{"compound": "MgCdSeS", "space_group": "Pna21", "method": "DFT-HSE06", "calculated band gap E_g [eV]": 2.89}